crystal	symmetry	theory	hole effective mass along [100] [m0]	hole effective mass along c [m0]	hole mass along the b-axis [m0]
Au₂SiS₃	Pnnm, no. 58	r2SCAN+rVV10	0.56	0.68	1.7